Within HSE06 hybrid DFT, Sc2GeSe4 (space group C2/m) is found to have a cell volume V of 344.0 Å³, a number of atoms in the cell of 14 and a volume per atom of 24.57 Å³.

Within r2SCAN meta-GGA, Al4HfGeSi2O14 (space group Cm) is found to have a cell volume V of 474.2 Å³ and a number of atoms in the cell of 44.

Ge3Hf3N8 (space group C2) was studied in PET-OMat-S (machine-learned potential), where its cell volume V equals 357.6 Å³ and its number of formula units Z equals 2.

NaSi2O4(OH) (space group C2/m) was studied in r2SCAN meta-GGA, where its cell volume V (72 atoms) equals 854.6 Å³.

Within DFT (PBEsol), the zinc tantalum sulfide ZnTa3S6 (space group P21/m) is found to have a cell volume V of 370.8 Å³, a number of atoms in the cell of 20 and a volume per atom of 18.54 Å³.

the barium strontium gallium silicide BaSrGa2Si2 (space group Pmm2) was studied in PET-OMAD-S (machine-learned potential), where its cell volume V (6 atoms) equals 147.4 Å³ and its volume per atom equals 24.56 Å³.

Within DFT (PBEsol), the Ca-Pt-Al-Ga compound CaPt2AlGa (space group P4/nmm) is found to have a cell volume V of 182.0 Å³ and a number of formula units Z of 2.

the Tb-Pd-Ag compound Tb2PdAg (space group Fm-3m) was studied in r2SCAN meta-GGA, where its cell volume V (16 atoms) equals 360.3 Å³.

Within r2SCAN meta-GGA, the calcium ruthenium indium germanide CaRuInGe2 (space group I4/mmm) is found to have a cell volume V (20 atoms) of 420.2 Å³.

iron sesquioxide (space group Cmc21) was studied in HSE06 hybrid DFT, where its cell volume V (Z = 4) equals 317.8 Å³ and its volume per atom equals 15.89 Å³.

the titanium palladium silicide TiPdSi (space group Pnma) was studied in r2SCAN+D3(BJ), where its cell volume V equals 173.3 Å³, its number of formula units Z equals 4 and its volume per atom equals 14.44 Å³.

Within r2SCAN meta-GGA, thortveitite-type YDS is found to have a cell volume V (22 atoms) of 286.8 Å³ and a volume per atom of 13.03 Å³.

Within r2SCAN meta-GGA, Mg2Ga2Se2S3 (space group P-3m1) is found to have a cell volume V (9 atoms) of 197.3 Å³.

Within r2SCAN meta-GGA, Sc6C2NSe3 (space group C2/m) is found to have a cell volume V of 383.3 Å³ and a number of atoms in the cell of 24.

the scandium palladium boride ScPd3B (space group Pm-3m) was studied in DFT (PBEsol), where its cell volume V (5 atoms) equals 72.69 Å³.

ScMo2CN2 (space group P63/mmc) was studied in r2SCAN meta-GGA, where its cell volume V (Z = 2) equals 124.3 Å³.

K2Ge2Cl3Br3 (space group P-4m2) was studied in DFT-LDA, where its cell volume V equals 284.5 Å³ and its number of formula units Z equals 1.

fluorite-type LuH2 (space group Fm-3m) was studied in DFT (PBE), where its cell volume V equals 125.9 Å³ and its number of formula units Z equals 4.

Within r2SCAN+U, orthorhombic perovskite yttrium orthocobaltite is found to have a cell volume V of 205.0 Å³ and a number of atoms in the cell of 20.

GdH9C6O9 (space group P21) was studied in r2SCAN meta-GGA, where its cell volume V equals 490.0 Å³ and its number of formula units Z equals 2.

the platinum boride Pt2B (space group Pnnm) was studied in PET-OMat-S (machine-learned potential), where its cell volume V equals 79.87 Å³ and its number of formula units Z equals 2.

Within DFT (PBEsol), the indium aluminum nitride InAlN2 (space group R3m) is found to have a cell volume V (hexagonal axes) of 154.7 Å³, a number of atoms in the cell of 12 and a volume per atom of 12.89 Å³.

Within PET-OMat-S (machine-learned potential), the indium gallium antimonide InGaSb2 (space group P3m1) is found to have a cell volume V of 133.5 Å³ and a number of atoms in the cell of 4.

Within r2SCAN meta-GGA, KNa2TaNb2O9 (space group Pm) is found to have a cell volume V of 188.4 Å³ and a number of formula units Z of 1.